Calculated properties

r2SCAN meta-GGA predicts that CoAg2Zn5 in I4/mmm has a nearest neighbours (Co–Zn) of 2.57 Å, a nearest neighbours (Zn–Zn) of 2.57 Å and a nearest neighbours (Ag–Zn) of 2.70 Å.